First-principles data

Within r²SCAN, monoclinic Ca$_{2}$Li$_{2}$S$_{6}$U (C2/m) is found to have a Li-site V$_{zz}$ of -0.097 ×10²¹ V/m², an electric field gradient asymmetry η at the lithium nucleus of 0.44, an absolute value of eQV_zz/h at the lithium nucleus of 0.094 MHz, a Li NQR frequency ν$_{NQR}$ (highest line) of 0.049 MHz, a Ca-site V$_{zz}$ of 1.02 ×10²¹ V/m² and an electric field gradient asymmetry η at the calcium nucleus of 0.26.

Within r2SCAN+D3(BJ), tetragonal BiLiOSe (P4/nmm) ((001) in-plane biaxial strain of -2.25%) is found to have a volume per atom of 17 Å3/atom.

the hexagonal Ge$_{6}$Mn$_{6}$Sc(10-11) surface (P6/mmm) (terminated by 2 Ge over 3 Mn) was studied in r²SCAN, where its directionally averaged tensile surface stress equals 0.5 N/m.

Within r2SCAN with HSE06 band edges, Hf5Si3 on Si(001), with segregated W (remark: this method failed its lab check) is found to have an n-SBH of 0.27 eV and a p-SBH of 0.84 eV.

hexagonal In$_{3}$IrSi$_{2}$Y$_{3}$ (P-62m) was studied in r²SCAN, where its free-carrier plasma frequency equals 2.86 eV, its r.m.s. Fermi speed equals 5.48 ×10⁵ m/s, its ρλ equals 33.8 ×10⁻¹⁶ Ω m², its plasma frequency along the direction where it is lowest equals 2.72 eV, its maximum plasma frequency equals 3.12 eV and its product of bulk resistivity and mean free path (ρ$_{0λ}$) along the optimal axis equals 24.6 ×10⁻¹⁶ Ω m².

Within r2SCAN with HSE06 band edges, C at the N position in orthorhombic N$_{2}$O$_{3}$Zr$_{3}$ (Cmcm) (under the most favorable growth conditions for the defect) (remark: further charges may be stable) is found to have a defect formation energy at the valence band maximum (q = +1) of 2.62 eV, a defect formation energy at the valence band maximum (q = 0) of 3.66 eV and a defect formation energy at the valence band maximum (q = -1) of 5.04 eV.

rhombohedral Ni$_{19}$Y$_{5}$ (R-3m) was studied in r²SCAN, where its 4d orbital population per Y atom (occupied states) equals 2.3, its E$_{F}$-referenced center of mass of the occupied Y 4d partial DOS equals -2.74 eV, its 3d orbital population per Ni atom (occupied states) equals 8.8 and its E$_{F}$-referenced center of mass of the occupied Ni 3d partial DOS equals -1.98 eV.

Within r2SCAN+rVV10, a-IGZO (Ga:In:Zn = 50:43:7) (remark: a learned potential made the glass) is found to have a Cahill minimum lattice thermal conductivity at 300 K of 0.93 W m-1 K-1, a Cahill minimum lattice thermal conductivity κ$_{min}$ at high temperature of 1.0 W m-1 K-1, a longitudinal elastic wave speed of 4.97 km s⁻¹ and a transverse speed of sound of 2.57 km s⁻¹.

Within r2SCAN+U, trigonal BaF$_{6}$NiSr (P-31c) is found to have an average on-site plus induced spin moment μ$_{s}$ per Ni of 2 Bohr magnetons.

Within r²SCAN, orthorhombic Ca$_{2}$IKO$_{6}$ (Pmn2$_{1}$) is found to have a K-site V$_{zz}$ of -5.83 ×10²¹ V/m², an electric field gradient asymmetry η at the potassium nucleus of 0.06, an absolute value of eQV_zz/h at the potassium nucleus of 8.50 MHz, a K NQR frequency ν$_{NQR}$ (highest line) of 4.25 MHz, a Ca-site V$_{zz}$ of -2.30 ×10²¹ V/m² and an electric field gradient asymmetry η at the calcium nucleus of 0.70.

Within r²SCAN, La2PtAuAl6 (P4mm) is found to have a reflectivity (450 nm) of 52 %, a reflectivity (550 nm) of 55 %, a reflectivity (633 nm) of 59 % and a reflectivity (650 nm) of 59 %.

A Sn vacancy defect in cubic lutetium stannate (Lu$_{2}$Sn$_{2}$O$_{7}$) (Fd-3m) was studied in r2SCAN with HSE06 band edges, where its trap level E$_{t}$ − E$_{v}$ (4+/3+) equals 0.57 eV, its trap depth E$_{c}$ − E$_{t}$ (4+/3+) equals 3.85 eV, its trap level E$_{t}$ − E$_{v}$ (+/0) equals 1.35 eV, its trap depth E$_{c}$ − E$_{t}$ (+/0) equals 3.07 eV, its trap level E$_{t}$ − E$_{v}$ (0/-) equals 1.93 eV and its trap depth E$_{c}$ − E$_{t}$ (0/-) equals 2.49 eV.

Within r2SCAN+D4, AlGeTe (R-3m) is found to have an exfoliation energy of 12.1 meV/Å^2.

Within r²SCAN, tetragonal Pd$_{12}$Sn$_{3}$Ta (P4/mmm) is found to have a reflectivity (450 nm) of 59 %, a reflectivity (550 nm) of 65 %, a reflectivity (633 nm) of 65 % and a reflectivity (650 nm) of 65 %.

Within r2SCAN+rVV10, K2UPuTe4 (P2/m) is found to have a U–Te nearest-neighbor distance of 3.16 angstrom, a Pu–Te nearest-neighbor distance of 3.17 angstrom and a K–Te nearest-neighbor distance of 3.49 angstrom.

triclinic CrF$_{6}$In$_{2}$ (P-1) was studied in HSE, where its theoretical minimum direct band gap equals 2.90 eV.